First-principles data

| formula | symmetry | system | method | result |
|---|---|---|---|---|
| Zn0.5Mn0.5S | F-43m | substitutionally disordered alloy | r²SCAN | mean nearest-neighbour Zn–S distance 2.34 angstrom; mean nearest-neighbour Mn–S distance 2.40 angstrom |
| Cd0.629Mg0.371Se | F-43m | substitutionally disordered alloy | r2SCAN+rVV10 | mean nearest-neighbour Cd–Se distance 2.64 angstrom; mean nearest-neighbour Mg–Se distance 2.57 angstrom |
| Cu2HgSnTe2.5S1.5 | I-42m | substitutionally disordered alloy | r2SCAN+rVV10 | mean nearest-neighbour Cu–Te distance 2.58 angstrom; mean nearest-neighbour Cu–S distance 2.30 angstrom; mean nearest-neighbour Hg–Te distance 2.80 angstrom; mean nearest-neighbour Hg–S distance 2.63 angstrom; mean nearest-neighbour Sn–Te distance 2.77 angstrom; mean nearest-neighbour Sn–S distance 2.49 angstrom |
| La0.625Sc0.375VO4 | I41/amd | substitutionally disordered alloy | r²SCAN | mean nearest-neighbour La–O distance 2.49 angstrom; mean nearest-neighbour Sc–O distance 2.32 angstrom |
| Ti1.5Mn1.5AlC | Pm-3m | substitutionally disordered alloy | r²SCAN | mean nearest-neighbour Ti–C distance 2.08 angstrom; mean nearest-neighbour Mn–C distance 2.01 angstrom |
| Cu2GeTe0.733Se2.267 | Imm2 | substitutionally disordered alloy | r2SCAN+rVV10 | mean nearest-neighbour Cu–Te distance 2.53 angstrom; mean nearest-neighbour Cu–Se distance 2.39 angstrom; mean nearest-neighbour Ge–Te distance 2.62 angstrom; mean nearest-neighbour Ge–Se distance 2.44 angstrom |
| La2Cu0.25Pd0.75O4 | I4/mmm | substitutionally disordered alloy | r²SCAN | mean nearest-neighbour Cu–O distance 1.98 angstrom; mean nearest-neighbour Pd–O distance 2.06 angstrom |
| Mn0.75In0.25Pd3 | I4/mmm | substitutionally disordered alloy | r²SCAN | mean nearest-neighbour Mn–Pd distance 2.77 angstrom; mean nearest-neighbour In–Pd distance 2.80 angstrom |
| YNb0.35Ta0.65O4 | C2/c | substitutionally disordered alloy | r²SCAN | mean nearest-neighbour Nb–O distance 1.89 angstrom; mean nearest-neighbour Ta–O distance 1.90 angstrom |
| BAs0.923N0.077 | F-43m | random alloy | r²SCAN | mean nearest-neighbour B–As distance 2.07 angstrom; mean nearest-neighbour B–N distance 1.77 angstrom |
| Cd0.5Mg0.5CN2 | R-3m | substitutionally disordered alloy | r²SCAN | mean nearest-neighbour Cd–N distance 2.36 angstrom; mean nearest-neighbour Mg–N distance 2.22 angstrom |
| MgTe0.75Se0.25 | P63mc | substitutionally disordered alloy | r2SCAN+rVV10 | mean nearest-neighbour Mg–Te distance 2.78 angstrom; mean nearest-neighbour Mg–Se distance 2.60 angstrom |